Task: estimate the r2SCAN+U shifted to the HSE06 gap result for CdMnO3 in R-3.
Answer: long-wavelength limit of the optical refractive index n_∞ 2.40, ε_∞ 5.75, refractive index n (λ = 589 nm) 2.55, long-wavelength Δn 0.077, birefringence at 589 nm 0.093 and Abbe's number 11

Q: What does r2SCAN with HSE06 band edges give for Ca on the Bi site in Ca2BiVO6 in Cmc21 (in the growth regime where the defect forms most readily)?
A: The E_form at the VBM (q = -1) is 2.00 eV.

Task: estimate the r2SCAN+SOC result for FrK4Cl5 in Immm.
Answer: band gap E_g including spin-orbit coupling (r2SCAN) 5.08 eV

Q: What does r2SCAN+rVV10 with HSE06 band edges give for F substituting for Te in InAlTe3 in Cc (Wyck. 4a, frac. coords. 0.39 0.43 0.65)?
A: The E(0/+1) - E_VBM is 0.60 eV, the E_CBM - E(0/+1) is 1.00 eV, the E(−1/0) - E_VBM is 0.62 eV and the E_CBM - E(−1/0) is 0.99 eV.

Q: What does r2SCAN give for Y2TiFeSi2 in P-4m2?
A: The modulus of rigidity (G) is 55.0 GPa, the modulus of elasticity is 138 GPa, the transverse contraction ratio is 0.25, the D_calc is 4.81 g/cm3, the modulus of hydrostatic compression is 92.0 GPa and the elastic anisotropy index Aᵁ is 0.65.

Task: estimate the r2SCAN+U result for Mg14NiFeO16 in P4/mmm.
Answer: energy above the convex hull 10 meV per atom and D_calc 3.95 g/cm3

Task: estimate the r2SCAN result for SrLaAlO4 in I4mm.
Answer: frequency of the most intense Raman mode 469 cm⁻¹, percent of the area under the Raman spectrum due to the strongest band 30, Raman efficiency of the strongest peak 32 ×10⁻⁹ per cm per sr, total Raman scattering efficiency 100 ×10⁻⁹ per cm per sr and average electronic dielectric constant 4.01
As measured, SrLaAlO4 (tetragonal, I4/mmm) has an electronic permittivity of 4.2 (along a, infrared reflectance).

Q: What does r2SCAN give for Ca2Ni3RhSn4 in P-4m2?
A: The magnetization is 0.024 T and the electron spin polarisation at ε_F is 9 %.

Q: What does r2SCAN shifted to the HSE06 gap give for NaH in Fm-3m?
A: The long-wavelength limit of the optical refractive index n_∞ is 1.65, the ε_∞ is 2.72, the refractive index n (λ = 589 nm) is 1.70, the Abbe's number is 20, the photon energy at which the direct absorption coefficient reaches 1 μm⁻¹ is 5.81 eV and the theoretical absorption onset energy minus bandgap is 0.96 eV.
In the lab, NaH (Fm-3m) shows a refractive index of 1.47 (at 589 nm, 298 K).

Task: estimate the r2SCAN+U shifted to the HSE06 gap result for Li3V5O10 in P-1.
Answer: theoretical absorption onset energy minus bandgap 0.09 eV, photon energy at which the direct absorption coefficient reaches 10 μm⁻¹ 2.69 eV, direct absorption coefficient at 589 nm 0.00 per μm and photovoltaic efficiency limit of a 0.5 μm film from direct optical transitions 13.1 %

Q: What does r2SCAN-L give for Nb2PtAl3 in P63/mmc?
A: The average DOS within approximately ±0.4 eV of the Fermi level is 0.427 states/eV per atom.

Task: estimate the r2SCAN result for YScAs in P4/nmm.
Answer: magnetization 0.032 T and electron spin polarisation at ε_F 30 %